Computed values

HSE06+SOC predicts that electrons in HfPtGe (Pnma, no. 62) has a maximum power factor divided by relaxation time at 300 K of 4.6 ×10¹⁰ W/(m K² s), a maximum power factor divided by relaxation time at 600 K of 12 ×10¹⁰ W/(m K² s) and a maximum power factor divided by relaxation time at 900 K of 20 ×10¹⁰ W/(m K² s). Boltzmann equation in r2SCAN+rVV10, with Ag's mass set to 197 gives Na2AgSb (Cmcm, no. 63) (temperature: 300, mass of: Ag, mass: 197.0) a directionally averaged κL at 300 K from the r2SCAN phonon BTE with one element's mass altered of 1.26 W/(m·K), a largest eigenvalue of κ_lat (r2SCAN, phonon BTE, T = 300 K, one element's mass altered) of 1.63 W/(m·K), a r2SCAN BTE phonon thermal conductivity κph in the direction of poorest heat conduction at 300 K, with one element assigned a different mass of 1.07 W/(m·K), a κL,max/κL,min at 300 K (r²SCAN, BTE, mass of one element modified) of 1.53, an isotopically pure average lattice thermal conductivity at 300 K (r2SCAN, BTE, one element's mass changed) of 1.26 W/(m·K) and a mean relative phonon linewidth at 300 K (BTE, r2SCAN, one element's mass changed) of 3.61 %. r²SCAN predicts that KY2Ti2O5S2 (P4/mmm) has a DOS at EF of 0.21 per eV per atom. PBEsol+DMFT predicts that TaV5 (C2/m, no. 12) has a largest long-lived d-shell local moment in the paramagnetic state of 0.374 Bohr magnetons, a highest instantaneous on-site magnetic moment of the d electrons of 1.929 Bohr magnetons and a quasiparticle mass enhancement of 1.341. r²SCAN gives Mn24Fe5 (Fmm2, no. 42) a total magnetic moment per atom of 0.00 μB/atom. r2SCAN+rVV10 predicts that Sc4BiSbTe2 (P2/m, no. 10) has a volume per atom of 25.6 Å³/atom. r2SCAN with HSE06 band edges gives antisite arsenic on the yttrium sublattice (As_Y) in zircon-type yttrium arsenate (remark: further charges may be stable) an E_ZPL (electron capture, initial charge +1) of 5.08 eV, a lattice relaxation energy for electron capture by the +1 charge state of 0.71 eV, a mean phonon energy of the q → q − 1 electron-capture transition with q = +1 of 75 meV, a lower limit of the Huang-Rhys parameter for electron capture at q = +1 of 9.5, a classical barrier for nonradiative electron capture in the +1 charge state of 6.68 eV and an emission peak energy for radiative electron capture in charge state +1 of 4.37 eV. SevenNet-0 (machine-learned potential) predicts that Zr3PbO (Cmcm, no. 63) has a volume per atom of 18.8 Å³/atom.